Within r²SCAN, cubic Ir2 Mg1 Si1 (space group #225) is found to have a total DOS at the Fermi energy calculated with SOC of 0.24 per eV per atom and a cohesive energy with SOC of 5.35 eV/atom. Within HSEsol, trigonal Cu1 Sb1 Te2 (space group #156) is found to have a calculated direct band gap of 0.85 eV, a ρ of 6.64 g/cc and a signed distance to the hull of all other phases (positive above) of 23 meV per atom. orthorhombic Ag2 Mg5 (space group #72) was studied in r²SCAN, where its mean atoms-in-molecules (AIM) charge on Mg equals 1.38 e and its mean atoms-in-molecules (AIM) charge on Ag equals -3.45 e. Within AM05, Sr2ScLaIr (space group P4/mmm) is found to have a volume of 36.9 Å³ per atom. NaCl-type ErSb was studied in r²SCAN+rVV10, where its total DOS at the Fermi energy calculated with SOC equals 0.11 per eV per atom. rock-salt SrO (temperature: 300) was studied in Boltzmann equation in r²SCAN, where its direction-averaged lattice contribution to the thermal conductivity at 300 K from Boltzmann transport theory at the r2SCAN level equals 13.35 W/m-K, its lattice contribution to the thermal conductivity along the least conducting axis at 300 K, calculated by solving the BTE with the r²SCAN functional equals 13.35 W/m-K, its ratio of κ_L in the most conductive direction to that in the least conductive at 300 K (Boltzmann transport, r²SCAN) equals 1.00, its r2SCAN average phonon linewidth-to-frequency ratio at 300 K equals 2.9 % and its relative coherence contribution to the lattice thermal conductivity at 300 K (BTE, r2SCAN) equals 0.83 %. In experiments on SrO (Fm-3m), the thermal conductivity is 10 W/(m K) (ceramic, 298 K). hexagonal Si4 Zr5 (space group #193) was studied in r²SCAN, where its volume equals 18.4 Å³ per atom. tetragonal Ga2 Pd7 Sn1 (space group #139) was studied in r²SCAN, where its mean Bader basin volume V_Bader of Pd equals 17.6 Å³, its mean Bader basin volume V_Bader of Ga equals 11.6 Å³ and its mean Bader basin volume V_Bader of Sn equals 15.7 Å³. NaV2O5 (space group Pmmn) was studied in r²SCAN+U, where its ΔE_f equals -2.42 eV/atom. Within r²SCAN+rVV10, CsIr2Sb2 (space group I4/mmm) is found to have a C_abs/V of a small sphere in water (400–700 nm) of 16 μm²/μm³ and a C_abs/V of a small sphere in water (700–1350 nm) of 4.3 μm²/μm³. Within r²SCAN+rVV10, tetragonal Ag1 Al1 Ge1 Se4 (space group #82) is found to have an effective mass of electrons in the (001) plane of 0.66 mₑ and an electron effective mass along the c axis of 1.2 mₑ. hexagonal Ba1 Rh1 (space group #194) was studied in GGA-PBEsol, where its compression modulus equals 53 GPa.